Simulation summary

Formula; Symmetry; Case; Method; Result
tetragonal ordered AlAs0.5Sb0.5; I-42d; -1.2% biaxial strain in the (001) plane; DFT (r2SCAN); "lattice constant a 5.862 Å; c lattice constant 11.95 Å; density 4.053 g cm⁻³; mean distance to the closest neighbouring atom 2.513 Å; shortest Sb–neighbor distance in the first coordination shell 2.649 Å; longest Sb bond length in the first coordination shell 2.649 Å"
cubic CrRu2Ga; Fm-3m; -; DFT (r2SCAN); lowest zone-centre optic mode frequency (negative when imaginary) 209.9 cm⁻¹
tetragonal ordered Mg2.5Zn0.5RhIn; P4/mbm; -; DFT (r2SCAN); computed electronic band gap 0.00 eV
tetragonal BaAg9In4; I4/mcm; -; DFT (r2SCAN); volume per atom 21.4 Å³/atom
trigonal LaCu2P2; P-3m1; (10-11) face, 12.1 Å film; r2SCAN+rVV10; electronic DOS in a window of about ±0.2 eV centered on the Fermi energy 0.659 states/eV per atom
CaAl2C2; P-3m1; -; hybrid DFT (HSE06); "high-frequency dielectric constant 7.49; optical index n 2.74; n_max − n_min 0.125; reflectance R (hν < E_g) 0.216; electronic polarizability 10.6 Å³ per formula unit"
monoclinic BaSr6Ca2; C2/m; -; DFT (r2SCAN); density 2.51 g cm⁻³
Ba3Cu3Sc4O12; I4/mcm; at 600 K; DFT (r2SCAN); "intragrain lattice thermal conductivity along a for a grain size of 100 nm 1.3 W/m·K; b-axis κ_ph within one 100 nm crystallite 1.3 W/m·K; lattice thermal conductivity along the c axis within a single 100 nm grain 1.6 W/m·K"